Calculated properties

## Zn₂Pd₂Sr₃P₄ (space group P3̄m1, no. 164)
r²SCAN results
imaginary part of the interband dielectric function at 3 eV: 8.9
imaginary part of the interband dielectric function at 5 eV: 7.9

## Au6Ga2Al (space group P-62m)
r²SCAN results
imaginary part of the interband dielectric function at 3 eV: 5.8
imaginary part of the interband dielectric function at 5 eV: 4.2

## CuNiP (space group F4̄3m, no. 216)
r²SCAN results
imaginary part of the interband dielectric function at 0.5 eV: 22
imaginary part of the interband dielectric function at 0.75 eV: 5.8
imaginary part of the interband dielectric function at 1 eV: 3.0
imaginary part of the interband dielectric function at 1.25 eV: 1.5
imaginary part of the interband dielectric function at 1.5 eV: 2.0
imaginary part of the interband dielectric function at 2 eV: 4.1

## Ag2Au3Zn8 (space group C2/m)
r²SCAN results
imaginary part of the interband dielectric function at 3 eV: 9.9
imaginary part of the interband dielectric function at 5 eV: 3.2

## La2IrSn (space group Cmcm)
r²SCAN results
imaginary part of the interband dielectric function at 3 eV: 13
imaginary part of the interband dielectric function at 5 eV: 9.9

## VMnRuRh (space group F-43m)
r²SCAN results
imaginary part of the interband dielectric function at 3 eV: 27
imaginary part of the interband dielectric function at 5 eV: 11

## Sn₃Ca (space group P4mm, no. 99)
r²SCAN results
imaginary part of the interband dielectric function at 0.5 eV: 148
imaginary part of the interband dielectric function at 0.75 eV: 158
imaginary part of the interband dielectric function at 1 eV: 97
imaginary part of the interband dielectric function at 1.25 eV: 58
imaginary part of the interband dielectric function at 1.5 eV: 48
imaginary part of the interband dielectric function at 2 eV: 25

## InCu₄Yb (space group F4̄3m, no. 216)
r²SCAN results
imaginary part of the interband dielectric function at 0.5 eV: 57
imaginary part of the interband dielectric function at 0.75 eV: 41
imaginary part of the interband dielectric function at 1 eV: 22
imaginary part of the interband dielectric function at 1.25 eV: 23
imaginary part of the interband dielectric function at 1.5 eV: 24
imaginary part of the interband dielectric function at 2 eV: 40

## Au₅Ge (space group C2, no. 5)
r²SCAN results
imaginary part of the interband dielectric function at 3 eV: 10
imaginary part of the interband dielectric function at 5 eV: 5.9

## TaTe₅ (space group Cmcm, no. 63)
r²SCAN+rVV10 results
imaginary part of the interband dielectric function at 0.5 eV: 50
imaginary part of the interband dielectric function at 0.75 eV: 27
imaginary part of the interband dielectric function at 1 eV: 24
imaginary part of the interband dielectric function at 1.25 eV: 15
imaginary part of the interband dielectric function at 1.5 eV: 10
imaginary part of the interband dielectric function at 2 eV: 9.8

## κ-Mo₄Zr₉S
r²SCAN results
imaginary part of the interband dielectric function at 3 eV: 18
imaginary part of the interband dielectric function at 5 eV: 10

## Ag₂Pd₈Sc (space group C2/m, no. 12)
r²SCAN results
imaginary part of the interband dielectric function at 0.5 eV: 64
imaginary part of the interband dielectric function at 0.75 eV: 51
imaginary part of the interband dielectric function at 1 eV: 41
imaginary part of the interband dielectric function at 1.25 eV: 37
imaginary part of the interband dielectric function at 1.5 eV: 31
imaginary part of the interband dielectric function at 2 eV: 24